{"compound": "TaTiO4", "space_group": "Cmmm", "method": "PBEsol", "magnetic moment per formula unit [μB]": 0.59}
{"compound": "UK3Si2O8", "space_group": "P-3m1", "method": "r2SCAN+U", "magnetic moment per formula unit [μB]": 1.00}
{"compound": "angelellite (Fe4O11As2)", "space_group": "P-1", "method": "r2SCAN+U", "magnetic moment per formula unit [μB]": 0.00}
{"compound": "Mn3Ti2Gd", "space_group": "P4/mmm", "method": "PBEsol", "remark": "not the ground state", "magnetic moment per formula unit [μB]": 10.56}
{"compound": "Ca2VGeO6", "space_group": "P4/mmm", "method": "PBE", "remark": "another spin order may be lower", "magnetic moment per formula unit [μB]": 0.97}
{"compound": "Ti4O7", "space_group": "P1", "method": "r2SCAN+U", "magnetic moment per formula unit [μB]": 0.00}
{"compound": "CsRbMnCl4Br2", "space_group": "I-4m2", "method": "HSE06", "remark": "another spin order may be lower", "magnetic moment per formula unit [μB]": 3.00}
{"compound": "AgEuAs", "space_group": "P63/mmc", "method": "PBE", "magnetic moment per formula unit [μB]": 7.00}
{"compound": "Ta2BSe2", "space_group": "R-3m", "method": "r2SCAN+D4", "magnetic moment per formula unit [μB]": 0.00}
{"compound": "βII-VLi3O4", "method": "r2SCAN", "magnetic moment per formula unit [μB]": 0.00}
{"compound": "SrAs", "space_group": "P-62m", "method": "r2SCAN", "magnetic moment per formula unit [μB]": 0.00}
{"compound": "GaSc3O4", "space_group": "P-1", "method": "r2SCAN", "magnetic moment per formula unit [μB]": 0.00}
{"compound": "ZnMnSnO4", "space_group": "P4122", "method": "r2SCAN", "magnetic moment per formula unit [μB]": 0.00}
{"compound": "Sc4YLa3O12", "space_group": "Pm", "method": "r2SCAN", "magnetic moment per formula unit [μB]": 0.00}
{"compound": "full-Heusler GaCo2Fe", "method": "LDA", "magnetic moment per formula unit [μB]": 5.03}
{"compound": "Ta3Co2In3", "space_group": "P-62m", "method": "PBEsol", "remark": "another spin order may be lower", "magnetic moment per formula unit [μB]": 1.68}